compound  space group  theory  density [g/cm³]  cohesive energy [eV/atom]  states at Fermi level [per eV per atom]
ScTi$_{3}$Mn$_{8}$  R3m  r2SCAN  5.90  3.75  0.63